When cerium praseodymium bromide (CePrBr5) in No. 11 is calculated with r2SCAN+rVV10 shifted to the HSE06 gap, the refractive index in the long-wavelength limit is 2.31, the high-frequency dielectric constant ε_∞ is 5.35, the real refractive index (589 nm) is 2.05, the static electronic birefringence is 0.350, the Δn(589 nm) is 0.260 and the absorption threshold for vertical transitions at α = 1 μm⁻¹ is 1.32 eV.
We ran r²SCAN on La4Y3ScS8 in R-3m and found that its shear modulus is 46.2 GPa, its E-modulus is 118 GPa, its Poisson ratio (ν) is 0.28, its crystallographic density D_x is 5.12 g/cm³, its B is 90.6 GPa and its A^U is 2.2.
We ran WC on intermetallic TiAu4 in No. 87 (+1.5% strain applied along the [100] axis) and found that its computed bandgap is 0.00 eV.
When PaTe2I2 in No. 12 is calculated with r2SCAN+rVV10, the density of states at the Fermi level with spin-orbit coupling is 0.27 per eV per atom.
When lanthanum nickel hafnium sulfide (La2NiHfS5) in No. 36 is calculated with r²SCAN, the cell volume per atom is 20.6 Å^3/atom.
When magnesium aluminum selenide (MgAl2Se4) in No. 82 is calculated with HSE, the computed bandgap is 3.78 eV.
We ran r²SCAN on intermetallic Mg2TiPd3 in No. 123 and found that its ratio of absorption cross-section to particle volume for a small sphere suspended in water at wavelengths of 400 to 700 nm is 22 μm²/μm³ and its ratio of absorption cross-section to particle volume for a small sphere suspended in water at wavelengths of 700 to 1350 nm is 6.1 μm²/μm³.
When NiPd2O2(SeO4) in C2/c is calculated with r2SCAN+U, the bulk modulus K is 143 GPa.